DFT results

monoclinic Cu2Al2TeSe3 (C2) was studied in r²SCAN, harmonic, where its r2SCAN phonon entropy S_ph(298 K) equals 275.2 J/(mol K), its largest vibrational wavenumber at the Brillouin-zone centre (r2SCAN, LO shift omitted) equals 359 cm^-1, its frequency of the leading phonon instability in r²SCAN (negative, 0 if no mode is unstable) equals 0 cm^-1, its min. optical phonon freq. at Γ (DFT-r2SCAN, neg. if imag.) equals 63 cm^-1, its mean vibrational frequency from the r²SCAN functional equals 178 cm^-1 and its r2SCAN ZPE equals 33.2 meV atom⁻¹.

KCo2S2 (I4/mmm) was studied in r²SCAN, where its E_hull equals 17 meV atom⁻¹, its cohesive energy (E_coh) equals 3.98 eV atom⁻¹, its D(E_F) equals 0.37 per eV per atom, its bare electronic specific heat coefficient γ equals 4.35 mJ/(mol K²) and its density equals 3.98 g/cm³.

Ba4Bi2N (I4/mmm) was studied in r²SCAN+rVV10, where its E_hull equals 86 meV atom⁻¹, its cohesive energy (E_coh) equals 3.71 eV atom⁻¹, its D(E_F) equals 0.45 per eV per atom, its bare electronic specific heat coefficient γ equals 7.42 mJ/(mol K²), its density equals 6.24 g/cm³ and its ΔH_f (incl. SOC) equals -1.028 eV atom⁻¹.

Within r²SCAN, monoclinic La6Ir3In (P21/m) is found to have an E_hull of 15 meV atom⁻¹, a cohesive energy (E_coh) of 5.44 eV atom⁻¹, a D(E_F) of 0.62 per eV per atom, a bare electronic specific heat coefficient γ of 14.7 mJ/(mol K²), a density of 8.18 g/cm³ and a ΔH_f (incl. SOC) of -0.681 eV atom⁻¹.

tetragonal Y5Zn2Ga (I4/mcm) was studied in r²SCAN, where its E_hull equals 30 meV atom⁻¹, its cohesive energy (E_coh) equals 3.67 eV atom⁻¹, its D(E_F) equals 0.66 per eV per atom, its bare electronic specific heat coefficient γ equals 12.56 mJ/(mol K²) and its density equals 5.21 g/cm³.

trigonal ScNb3C2P2 (P3m1) (uniaxial [1-100] strain of +0.5%) was studied in PBEsol+DMFT, where its linear specific heat coefficient γ equals 4.744 mJ/(mol K²).

Within r²SCAN, rhombohedral Cu2CoTi3S8 (R-3m) is found to have an E_hull of 25 meV atom⁻¹, a cohesive energy (E_coh) of 4.71 eV atom⁻¹, a D(E_F) of 0.36 per eV per atom, a bare electronic specific heat coefficient γ of 11.9 mJ/(mol K²) and a density of 4.03 g/cm³.

rhombohedral Ca3Ni7Pd2 (R-3m) was studied in r²SCAN, where its E_hull equals 63 meV atom⁻¹, its cohesive energy (E_coh) equals 4.12 eV atom⁻¹, its D(E_F) equals 0.60 per eV per atom, its bare electronic specific heat coefficient γ equals 17.0 mJ/(mol K²) and its density equals 6.84 g/cm³.

LaScMg6 (P4/mmm) was studied in r²SCAN, where its E_hull equals 24 meV atom⁻¹, its cohesive energy (E_coh) equals 2.35 eV atom⁻¹, its D(E_F) equals 0.51 per eV per atom, its bare electronic specific heat coefficient γ equals 9.68 mJ/(mol K²) and its density equals 2.79 g/cm³.

Within r²SCAN, orthorhombic NbCoB2 (Pnma) is found to have a lattice vibrational entropy at 50 K of 1.6 J/(mol K), a lattice vibrational entropy at 100 K of 11.6 J/(mol K), a lattice vibrational entropy at 200 K of 38.8 J/(mol K), a lattice vibrational entropy at 298 K of 64.0 J/(mol K), a lattice vibrational entropy at 600 K of 122.0 J/(mol K) and a lattice vibrational entropy at 1000 K of 170.0 J/(mol K).

Ca2Ni3As (R-3m) was studied in PBEsol+DMFT, where its linear specific heat coefficient γ equals 8.322 mJ/(mol K²).

tetragonal PbVO2H (P4/mmm) was studied in PBEsol+DMFT (remark: not the ground state), where its linear specific heat coefficient γ equals 29.890 mJ/(mol K²).

orthorhombic V2O3 (vanadium sesquioxide) (Immm) was studied in PBEsol+DMFT, where its linear specific heat coefficient γ equals 20.755 mJ/(mol K²).

Within r²SCAN, hexagonal CaGaGe (P63/mmc) is found to have an E_hull of 0.0 meV atom⁻¹, a cohesive energy (E_coh) of 3.55 eV atom⁻¹, a D(E_F) of 0.24 per eV per atom, a bare electronic specific heat coefficient γ of 1.68 mJ/(mol K²) and a density of 4.56 g/cm³.

tetragonal CaZn2GaAl (I-4m2) was studied in r²SCAN, where its E_hull equals 25 meV atom⁻¹, its cohesive energy (E_coh) equals 2.65 eV atom⁻¹, its D(E_F) equals 0.34 per eV per atom, its bare electronic specific heat coefficient γ equals 4.00 mJ/(mol K²) and its density equals 4.73 g/cm³.

rhombohedral ZnSiO3 (zinc metasilicate) (R3c) was studied in r²SCAN, harmonic, where its r2SCAN ratio of the top to the bottom of the first phonon gap (1 if gapless) equals 1.03, its r2SCAN ZPE equals 83.4 meV atom⁻¹ and its r2SCAN phonon entropy S_ph(298 K) equals 71.5 J/(mol K). As measured, ZnSiO3 (phase not stated) has a standard entropy of 21.4 cal/(mol K) (298 K).